Computed values

[LDA] monoclinic AgCuSc2Se4 in Cm (remark: doubtful: it includes the strain energy of another functional's geometry): ΔE_mix vs. C2/m ScCuSe2 and C2/m ScAgSe2 = 24.22 meV atom⁻¹